Computed values

Formula  Symmetry  Functional  Partial DOS of Tc 4d states at E_F per eV and Tc atom  Partial DOS of Te 5s states at E_F per eV and Te atom  Partial DOS of Te 5p states at E_F per eV and Te atom  Partial DOS of S 3p states at E_F per eV and S atom
TcTeS  F-43m  r2SCAN meta-GGA  0.039  0.005  0.028  0.007